| Compound | Symmetry | Functional | Theoretical bandgap energy [eV] |
|---|---|---|---|
| Ca2ZrSnN4 | R-3m, no. 166 | r2SCAN+rVV10 | 1.50 |